First-principles data

Crystal & Symmetry & Theory & Remark & Result \\
\hline
NiCo$_{4}$RuFe$_{4}$ & Pm, monoclinic & BLYP & doubtful; another spin order may be lower & magnetic moment per formula unit 18.56 μB \\
Zn$_{2}$HgK$_{3}$Sb$_{3}$ & Cmcm, orthorhombic & r2SCAN+rVV10 & - & M$_{tot}$ per f.u. 0.00 μB \\
VMn$_{2}$Ge & F-43m, cubic & r²SCAN & - & total spin moment per formula unit 5.0 μB \\
InFeO$_{3}$ & R-3, rhombohedral & r2SCAN+U & - & net moment per formula unit 0.00 μB \\
Ti2CuAl3 & R-3m & TM & - & total spin moment 0.8 μB/formula unit \\
tetragonal BiLaOS$_{2}$ & - & vdW-DF3-opt2 & - & M$_{tot}$ per f.u. 0.00 μB \\
Cd$_{4}$GeI$_{4}$ & I-4, tetragonal & r2SCAN+rVV10 & - & magnetic moment 0.00 μB/formula unit \\
SnMnTl$_{2}$Te$_{4}$ & I-42m, tetragonal & HSEsol & - & total magnetic moment 0.00 μB per formula unit \\